First-principles data

## Ba3P (P63/mcm)
MACE-MPA-0 (machine-learned potential) results
unit cell volume: 447.3 Å³
number of formula units Z: 2

## orthorhombic CaAgVO<sub>4</sub> (Pnma, orthorhombic)
r2SCAN+U results
unit cell volume: 388.4 Å³
number of formula units Z: 4
volume per atom: 13.87 Å³

## tetragonal NaAgZnSnS<sub>4</sub> (I-4, tetragonal)
DFT (LDA) results
unit cell volume (Z = 2): 356.8 Å³
volume per atom: 22.30 Å³

## NbMoB4 (P6/mmm)
vdW-DF3-opt2 results
unit cell volume (6 atoms): 53.82 Å³
volume per atom: 8.970 Å³

## Sr2TiSnO6 (Amm2)
LDA+U results
remark: doubtful
unit cell volume: 248.4 Å³
number of atoms in the cell: 20

## trigonal aluminum nitride (AlN) (P3m1, trigonal)
DFT (r2SCAN) results
unit cell volume (34 atoms): 353.6 Å³

## MgZn3O4 (Amm2)
MACE-MPA-0+D3(BJ) (machine-learned potential) results
unit cell volume: 201.6 Å³
number of atoms in the cell: 16

## w-boron arsenide
revPBE+D3 results
unit cell volume: 55.08 Å³
number of atoms in the cell: 4

## tetragonal RhCo<sub>3</sub>Ag<sub>3</sub>Au (P-4m2, tetragonal)
DFT (PBEsol) results
unit cell volume: 112.3 Å³
number of formula units Z: 1

## AlIn3Bi4 (P-43m)
SevenNet-l3i5 (machine-learned potential) results
unit cell volume: 311.0 Å³
number of atoms in the cell: 8
volume per atom: 38.88 Å³

## monoclinic Cr<sub>3</sub>Hf<sub>2</sub>Ta<sub>3</sub>C<sub>8</sub> (P2/m, monoclinic)
DFT (r2SCAN) results
remark: doubtful
unit cell volume (Z = 1): 171.7 Å³

## Y3CuGa2Al3 (P-62m)
SCAN results
unit cell volume: 177.0 Å³
number of formula units Z: 1

## trigonal Rh<sub>5</sub>PtNi<sub>4</sub> (P3m1, trigonal)
DFT (r2SCAN) results
remark: doubtful
unit cell volume: 129.8 Å³
number of atoms in the cell: 10
volume per atom: 12.98 Å³

## orthorhombic PbTi<sub>2</sub>O<sub>5</sub> (Pmmn, orthorhombic)
r2SCAN+U results
unit cell volume (Z = 2): 219.7 Å³

## LaPdGa2Si (I4mm)
hybrid DFT (HSE06) results
unit cell volume: 194.0 Å³
number of atoms in the cell: 10

## half-Heusler ErPdSb
OFR2 results
unit cell volume (Z = 4): 270.7 Å³